Task: estimate the r²SCAN with HSE06 band edges result for interstitial H in luzonite Ga3AlAs4 [P-43m] (in the growth that favours it most).
Answer: defect formation energy E^f for a mid-gap Fermi level 2.16 eV